* Sc₂RuAl (space group Fm3̄m): GGA-PBEsol unit cell volume 276.4 Å³, number of formula units Z 4, volume per atom 17.27 Å³
* antifluorite K₂O: DFT-LDA volume of the conventional unit cell 237.1 Å³, number of atoms in the cell 12
* PtCuAu₂ (space group P4mm): r²SCAN unit cell volume 61.72 Å³, number of atoms in the cell 4
* CsCu₃Se₂ (space group P3̄m1): GGA-PBE cell volume V 185.9 Å³, number of formula units Z 1
* ordered In₀.₂₅Al₀.₇₅N (space group P6₃mc): r²SCAN volume of the conventional unit cell 184.8 Å³, number of atoms in the cell 16, volume per atom 11.55 Å³
* Ta₁₄Re₂PdSe₂ (space group I4/mmm): r2SCAN+rVV10 unit-cell volume 669.2 Å³, number of formula units Z 2
* MnRhAs (space group P-62m): r²SCAN cell volume 135.1 Å³, number of atoms in the cell 9
* Na3Sr2VO6 (space group Fddd): PBE+U unit cell volume (Z = 8) 1348 Å³
* Hf₃CuAu₂Al₃ (space group P6̄2m): r²SCAN unit cell volume 157.0 Å³, number of formula units Z 1
* Ni₂Co₃RuSi₄ (space group Fmm2): r²SCAN unit-cell volume 956.7 Å³, number of atoms in the cell 80
* Ni₄Mn₅F₁₈ (space group P4₂/mnm): r2SCAN+U cell volume V (54 atoms) 662.0 Å³
* Mn(SO₄)₂·2H₂O (space group P1̄): r2SCAN+U+rVV10 cell volume 331.5 Å³, number of formula units Z 2, volume per atom 9.750 Å³
* beta-PtO2 (space group Pnnm): WC cell volume (Z = 2) 63.90 Å³
* Co₇Al (space group Fm3̄m): optB88-vdW conventional cell volume (Z = 4) 350.9 Å³
* Sr₃SnS (space group Pnma): r²SCAN volume of the unit cell (20 atoms) 711.8 Å³
* SrCa₂TeN₄ (space group Pmn2₁): GGA-PBEsol conventional cell volume (Z = 2) 288.4 Å³
* Hf₃ZrS₅Te₃ (space group P3m1): rVV10 volume of the unit cell 310.6 Å³, number of formula units Z 1
* CaCdPH (space group P63mc): SevenNet-0 (machine-learned potential) unit-cell volume 152.6 Å³, number of formula units Z 2, volume per atom 19.07 Å³
* full-Heusler MnCo₂Ga: PET-OMat-S (machine-learned potential) unit cell volume (16 atoms) 184.3 Å³
* Sn₂Cd₃STe₄ (space group R3m): rMS-RPBEl unit cell volume (hexagonal axes, Z = 3) 1089 Å³
* Ti3Ru5 (space group Im-3m): SevenNet-l3i5 (machine-learned potential) volume of the unit cell 232.8 Å³, number of formula units Z 2
* CrSi2 (space group P6422): r²SCAN volume of the conventional unit cell 104.2 Å³, number of atoms in the cell 9, volume per atom 11.58 Å³
* Ba₂Zn₃Si (space group P6̄m2): GGA-PBEsol unit cell volume 158.9 Å³, number of atoms in the cell 6
* HfPbSi2O8 (space group I-4m2): GGA-PBE conventional cell volume 276.9 Å³, number of atoms in the cell 24